Computed values

1. As<sub>2</sub>O<sub>6</sub>Sr (space group No. 162), Sr<sub>i</sub>: HSE06 hybrid DFT (remark: further charges may be stable) (2+/0) CTL above the VBM 3.90 eV, (2+/0) CTL below the CBM 1.69 eV
2. luzonite-type In3GaAs4 (space group P-43m), As on In's site: r²SCAN+rVV10 with HSE06 band edges (remark: further charges may be stable) (2+/+) CTL above the VBM 0.32 eV, (2+/+) CTL below the CBM 0.26 eV
3. tetragonal rutile tin dioxide, V<sub>Sn</sub>–H<sub>i</sub> center: HSE06 hybrid DFT (remark: the host may rearrange around v_Sn–H_i(0); v_Sn–H_i can rearrange into a lower defect) (0/2-) CTL above the VBM 1.89 eV, (0/2-) CTL below the CBM 0.95 eV
4. LAO (space group No. 63), H<sub>i</sub>: HSE06 hybrid DFT (+/-) CTL above the VBM 4.10 eV, (+/-) CTL below the CBM 1.98 eV
5. monoclinic zirconium dioxide, Ge<sub>Zr</sub>–Si<sub>Zr</sub> center: HSE06 hybrid DFT (remark: a level of Ge_Zr–Si_Zr may be missing) (+/0) CTL above the VBM 0.84 eV, donor ionization energy (+/0) 4.37 eV, (0/2-) CTL above the VBM 3.63 eV, (0/2-) CTL below the CBM 1.58 eV
6. amorphous Nb<sub>28.57</sub>O<sub>71.43</sub>, Bi<sub>Nb</sub>, avg. over sites: r2SCAN meta-GGA (remark: the same calculation in HSE06 failed its lab check; a learned potential made the glass) (+/0) CTL above the VBM 0.91 eV, acceptor ionization energy (0/-) 1.81 eV, (-/2-) CTL above the VBM 0.60 eV, (2-/3-) CTL above the VBM 3.23 eV, (0/2-) CTL above the VBM 1.20 eV, (+/2-) CTL above the VBM 1.11 eV
7. Sr2InNbO6 (space group P21/c), Sr on In's site: r²SCAN with HSE06 band edges (remark: further charges may be stable) acceptor ionization energy (0/-) 1.06 eV, (0/-) CTL below the CBM 4.21 eV
8. LiO<sub>5</sub>TeV (space group No. 19), Mo<sub>V</sub>: HSE06 hybrid DFT (remark: further charges may be stable) (+/0) CTL above the VBM 2.11 eV, donor ionization energy (+/0) 1.91 eV
9. AgSe<sub>2</sub>Tm (space group No. 19), H<sub>i</sub>: r²SCAN with HSE06 band edges (remark: 4f levels left out) (+/-) CTL above the VBM 1.10 eV, (+/-) CTL below the CBM 0.95 eV
10. B<sub>10</sub>O<sub>21</sub>Pb<sub>6</sub> (space group No. 2), O<sub>i</sub>: DD-RSH-CAM (2+/0) CTL above the VBM 1.04 eV, (2+/0) CTL below the CBM 4.48 eV, acceptor ionization energy (0/-) 2.36 eV, (0/-) CTL below the CBM 3.16 eV, (-/2-) CTL above the VBM 2.75 eV, (-/2-) CTL below the CBM 2.76 eV
11. O<sub>9</sub>Si<sub>3</sub>SnSr (space group No. 188), N<sub>O</sub>, 6k site at (0.42, 0.29, 0.25): HSE06 hybrid DFT (remark: further charges may be stable) acceptor ionization energy (0/-) 2.71 eV, (0/-) CTL below the CBM 3.01 eV
12. Cd<sub>2</sub>Hg<sub>2</sub>MgSe<sub>5</sub> (space group No. 119), V<sub>Cd</sub>: HSE06 hybrid DFT (2+/2-) CTL above the VBM 0.54 eV, (2+/2-) CTL below the CBM 0.43 eV
13. Mg2ZnP2 (space group P3m1), Zn on P's site, site 1a at 0 0 0.61: HSE06 hybrid DFT (remark: further charges may be stable) (-/2-) CTL above the VBM 1.38 eV, (-/2-) CTL below the CBM 0.27 eV, (2-/3-) CTL above the VBM 1.58 eV, (2-/3-) CTL below the CBM 0.07 eV
14. AsNbO<sub>5</sub> (space group No. 85), F<sub>O</sub>, multiplicity 2, Wyckoff letter c, fractional position 0.25, 0.25, 0.73: r²SCAN with HSE06 band edges (remark: further charges may be stable) (+/0) CTL above the VBM 4.02 eV
15. Al<sub>4</sub>O<sub>15</sub>Sc<sub>2</sub>Sr<sub>6</sub> (space group No. 5), Sr<sub>Sc</sub>: HSE06 hybrid DFT (remark: further charges may be stable) (+/-) CTL above the VBM 1.01 eV, (+/-) CTL below the CBM 4.76 eV
16. inverse spinel magnesium gallate (space group No. 74), Li<sub>Mg</sub>: HSE06 hybrid DFT (remark: further charges may be stable) acceptor ionization energy (0/-) 0.96 eV, (0/-) CTL below the CBM 3.59 eV
17. Sr2AlGeP (space group P21/m), interstitial H: HSE06 hybrid DFT (+/-) CTL above the VBM 0.33 eV, (+/-) CTL below the CBM 0.36 eV
18. olivine-type GeMg<sub>2</sub>Se<sub>4</sub>, V<sub>Mg</sub>, multiplicity 4, Wyckoff letter c, fractional position 0.23, 0.25, 0.5: r²SCAN with HSE06 band edges (remark: further charges may be stable) acceptor ionization energy (0/-) 0.79 eV, (0/-) CTL below the CBM 1.64 eV, (-/2-) CTL above the VBM 0.99 eV, (-/2-) CTL below the CBM 1.44 eV
19. AuGaS<sub>2</sub> (space group No. 9), N<sub>S</sub>, 4a position with (x, y, z) = (0.26, 0.17, 0.77): HSE06 hybrid DFT (remark: further charges may be stable) acceptor ionization energy (0/-) 0.40 eV, (0/-) CTL below the CBM 1.74 eV
20. GeSe<sub>3</sub>Tl<sub>2</sub> (space group No. 2), H<sub>i</sub>: r²SCAN+rVV10 with HSE06 band edges (+/-) CTL above the VBM 0.83 eV, (+/-) CTL below the CBM 0.77 eV
21. Ag<sub>2</sub>Al<sub>2</sub>S<sub>3</sub>Se (space group No. 5), Mg<sub>Al</sub>: r²SCAN with HSE06 band edges acceptor ionization energy (0/-) 0.27 eV, (0/-) CTL below the CBM 2.65 eV
22. strontium gallate (space group No. 14), Mg<sub>Ga</sub>, site multiplicity 4, Wyckoff letter e, coordinates 0.4 0.63 0.59: r²SCAN with HSE06 band edges acceptor ionization energy (0/-) 1.56 eV, (0/-) CTL below the CBM 2.97 eV
23. As<sub>7</sub>Ga<sub>8</sub>Sb (space group No. 216), O<sub>Sb</sub>: HSE06 hybrid DFT (remark: further charges may be stable) (+/-) CTL above the VBM 0.76 eV, (+/-) CTL below the CBM 0.16 eV
24. O<sub>8</sub>Sr<sub>6</sub>Zr (space group No. 225), Al<sub>Zr</sub>: r²SCAN with HSE06 band edges (remark: further charges may be stable) acceptor ionization energy (0/-) 1.64 eV, (0/-) CTL below the CBM 3.66 eV